DFT results

- L21 Co2MnGa: r2SCAN magnetic moment per formula unit 4.37 μB
- TaCo4Ga3 (No. 139): r2SCAN net magnetic moment 2.68 μB/formula unit
- CsCeTeSe (P-3m1): r²SCAN+rVV10 magnetic moment 0.00 μB per formula unit
- Hf2NbN3 (No. 164): r2SCAN magnetic moment 0.00 μB per formula unit
- Ag24ReP23S24 (No. 8): r2SCAN (remark: the magnetic order is undecided) magnetic moment per formula unit 2.00 μB
- Cs2HfS3 (C2/m): PBE total spin moment 0.00 μB/formula unit
- K2Ti2F4BrCl3 (I4mm): r2SCAN (remark: another spin order may be lower) total magnetic moment 2.00 μB/formula unit
- Ni2HfSb (P63/mmc): PBEsol net magnetic moment per f.u. 0.00 μ_B
- Ag2SnSe2S (No. 36): r²SCAN+rVV10 total magnetic moment 0.00 μB per formula unit
- CsRbCd2I6 (No. 194): r²SCAN+rVV10 net moment per formula unit 0.00 μB
- RbAu3Zn4 (No. 123): r2SCAN total magnetization 0.00 μB per formula unit
- YbNiN (No. 131): r2SCAN (remark: the magnetic order is undecided) magnetic moment per formula unit 0.01 μB